First-principles data

With r2SCAN, we obtain for tetragonal Cu4TiSe4 in I-42m, tetragonal (remark: signs depend on the cell's orientation) a second-harmonic coefficient (d14) of -114 pm/V.
With r2SCAN, we obtain for tetragonal La2GeWO8 in I-4, tetragonal (remark: signs depend on the cell's orientation) a second-harmonic coefficient (d14) of 3.12 pm/V and a second-harmonic coefficient (d31) of 0.27 pm/V.
Calculations on RbGe3NbO9 in P-6c2 with r2SCAN (remark: signs depend on the cell's orientation) yield a second-harmonic coefficient (d22) of 0.16 pm/V.
With r2SCAN, we obtain for triclinic BaPd(IO3)4 in P1, triclinic (remark: signs depend on the cell's orientation) a second-harmonic coefficient (d33) of -13.1 pm/V, a second-harmonic coefficient (d23) of 3.67 pm/V, a second-harmonic coefficient (d32) of -3.06 pm/V, a second-harmonic coefficient (d13) of 2.60 pm/V, a second-harmonic coefficient (d11) of 2.21 pm/V and a second-harmonic coefficient (d12) of 1.02 pm/V.
Calculations on orthorhombic YInTe3 in Ama2, orthorhombic with r2SCAN (remark: signs depend on the cell's orientation) yield a second-harmonic coefficient (d33) of -61.4 pm/V, a second-harmonic coefficient (d31) of 42.9 pm/V and a second-harmonic coefficient (d32) of 15.3 pm/V.
With r2SCAN, we obtain for monoclinic Cu2CdSiSe2S2 in C2, monoclinic (remark: signs depend on the cell's orientation) a second-harmonic coefficient (d23) of -14.7 pm/V, a second-harmonic coefficient (d14) of -8.88 pm/V, a second-harmonic coefficient (d16) of 8.00 pm/V and a second-harmonic coefficient (d22) of -3.21 pm/V.
With r2SCAN, we obtain for In2Te2Se in Cc (remark: signs depend on the cell's orientation) a second-harmonic coefficient (d33) of 145 pm/V, a second-harmonic coefficient (d12) of 68.2 pm/V, a second-harmonic coefficient (d11) of -46.0 pm/V, a second-harmonic coefficient (d31) of -36.9 pm/V, a second-harmonic coefficient (d32) of -35.8 pm/V and a second-harmonic coefficient (d13) of -8.70 pm/V.
Calculations on cubic BiRhSe in P213, cubic with r2SCAN (remark: signs depend on the cell's orientation) yield a second-harmonic coefficient (d14) of -216 pm/V.